Crystal & Symmetry & Case & Theory & Remark & Result \\
\hline
Mg9 Sr2 Y1 & #166 & - & DFT (r2SCAN) & - & atomic volume 28.0 Å3/atom \\
Zr2NbGe2 & P4/mbm & - & DFT (r2SCAN) & - & N_4d(E$_{F}$) of Zr in states/(eV·Zr atom) 0.44; N_4d(E$_{F}$) of Nb in states/(eV·Nb atom) 0.74; N_4s(E$_{F}$) of Ge in states/(eV·Ge atom) 0.005; N_4p(E$_{F}$) of Ge in states/(eV·Ge atom) 0.064 \\
Au1 La1 Pd1 Sn1 & #187 & - & DFT (r2SCAN) & - & bulk modulus B 84 GPa \\
C$_{5}$H$_{5}$ON$_{3}$ & #2 & - & r2SCAN+rVV10 & - & E$_{hull}$ 203 meV atom⁻¹; atomization energy per atom 4.99 eV per atom; crystallographic density D$_{x}$ 1.59 g/cm^3 \\
Al2 Au4 Zr3 & #12 & - & DFT (r2SCAN) & - & elastic stiffness C46 -15.6 GPa \\
B2 Ca1 O6 Pd1 & #148 & valence-band holes & HSE06 + SOC & - & Seebeck coefficient (1e+18 cm⁻³ doping, 600 K) 830 μV K⁻¹; Seebeck coefficient (1e+19 cm⁻³ doping, 600 K) 632 μV K⁻¹; Seebeck coefficient (1e+20 cm⁻³ doping, 600 K) 434 μV K⁻¹; Seebeck coefficient (1e+21 cm⁻³ doping, 600 K) 237 μV K⁻¹ \\
C1 Ge4 Si2 Sn3 & #5 & - & ωB97X & - & computed bandgap energy 4.54 eV \\
Ga3 La1 Zn4 & #123 & - & DFT (r2SCAN) & - & atomic volume 18.5 Å3/atom \\
C14H11O4Rb & C2/c & - & r2SCAN+rVV10 & - & computed electronic band gap of a single layer 3.78 eV; computed minimum vertical band gap of the free-standing layer 4.05 eV \\
CsHoS2 & P63/mmc & - & r2SCAN+rVV10 & - & shear modulus of elasticity 29.3 GPa; elastic modulus (E) 73.2 GPa; Poisson's coefficient ν 0.25; crystallographic density D$_{x}$ 5.34 g/cm^3; bulk modulus 48.8 GPa; universal elastic anisotropy (A$_{U}$) 0.04 \\
monoclinic TaSb$_{2}$(10$\bar{1}$) on a rhombohedral YI$_{3}$(0001) substrate & - & - & r2SCAN+rVV10 & this method failed a lab check: work of separation & work per unit area to separate the interface into two free surfaces 0.21 J/m2 \\
La1 Pt1 Rh2 & #166 & - & DFT (r2SCAN) & - & 5d-projected electron count per Pt site in the occupied bands 8.9; occupied Pt 5d band center relative to the Fermi level -3.31 eV \\
indium orthovanadate & #4 & - & DFT (r2SCAN) & - & magnetization M 0.00 μB/atom \\
Ni1 Se7 Ta2 & #12 & valence-band holes & r2SCAN + SOC & The undoped crystal's own electrons and holes change the coefficient by 10 μV/K or more up to 10²⁰ per cm³ at 300 K, up to 10²¹ at 600 K and up to 10²¹ at 900 K, and the second set's often at heavier doping and lower temperature too. Those values, of which some even have their sign reversed, hang on the overlap, and on giving electrons and holes the same relaxation time. r2SCAN can close a real gap. HSE06 gives these bands no gap & Seebeck coefficient (1e+18 cm⁻³ doping, 600 K) 1 μV K⁻¹; Seebeck coefficient (1e+19 cm⁻³ doping, 600 K) 1 μV K⁻¹; Seebeck coefficient (1e+20 cm⁻³ doping, 600 K) 6 μV K⁻¹; Seebeck coefficient (1e+21 cm⁻³ doping, 600 K) 42 μV K⁻¹ \\
Pd1 Sc6 Zn5 & #65 & - & DFT (r2SCAN) & - & atomic volume 18.4 Å3/atom \\
P4/nmm SmSF(001) on P63mc InN(10-10) & - & - & r2SCAN+rVV10 with HSE06 band edges & 4f levels left out & valence band offset E$_{v}$(film) − E$_{v}$(substrate) 0.407 eV; conduction band offset E$_{c}$(film) − E$_{c}$(substrate) 1.76 eV \\